First-principles data

DFT-PBEsol gives Mn2SSe (I41/amd) (remark: not the ground state) a volume of the unit cell of 265.6 Å³, a number of formula units Z of 4 and a volume per atom of 16.60 Å³.
r2SCAN+U predicts that Rb2Mn2O3(TeO3)2 (R3m) has a volume of the unit cell (hexagonal axes, 45 atoms) of 693.0 Å³ and a volume per atom of 15.40 Å³.
DFT-r2SCAN gives Ti4CN3 (Cmmm) a unit cell volume (Z = 2) of 154.8 Å³ and a volume per atom of 9.677 Å³.
r2SCAN+U predicts that Mo3SrBa4O12 (Immm) has a conventional cell volume (Z = 2) of 589.2 Å³.
DFT-HSE06 predicts that Rb4I3BrF4 (Amm2) has a conventional cell volume of 733.9 Å³ and a number of formula units Z of 2.
DFT-r2SCAN predicts that eta-Fe6W6C has a unit-cell volume of 1337 Å³ and a number of formula units Z of 8.
DFT-r2SCAN predicts that Sc6S5 (C2/m) has a cell volume V (22 atoms) of 410.5 Å³.
DFT (LDA) gives B2 RuTi (Pm-3m) a unit cell volume (Z = 1) of 27.61 Å³.
DFT-r2SCAN predicts that Mo2InCuO8 (C2/c) has a conventional cell volume (Z = 4) of 547.7 Å³.
optB86b-vdW gives wakefieldite-(Nd) (VNdO4) a cell volume (24 atoms) of 349.0 Å³ and a volume per atom of 14.54 Å³.
DFT-r2SCAN predicts that Ru2MnHf (P4/mmm) has a unit-cell volume of 60.95 Å³ and a number of atoms in the cell of 4.
OFR2 gives Rh (Fm-3m) a unit cell volume (4 atoms) of 54.22 Å³.
PBE0+SOC gives Zn3Cd2S4Se (I-4m2) a volume of the conventional unit cell of 451.3 Å³ and a number of formula units Z of 2.
DFT-r2SCAN predicts that GaCoO3 (C2/m) has a cell volume V of 194.4 Å³ and a number of formula units Z of 4.
DFT-r2SCAN predicts that HfMoO5 (Pm) has a unit cell volume (Z = 1) of 94.44 Å³.
DFT-PBE gives KFeH3 (P63/mmc) a unit-cell volume of 133.1 Å³ and a number of formula units Z of 2.